Computed values

NOCl (P2₁/c, no. 14); the Bethe-Salpeter equation for an X-ray absorption spectrum (on r2SCAN's bands); X-ray absorption cross section at the first maximum of the nitrogen K edge from the Bethe–Salpeter equation 14.3 Mb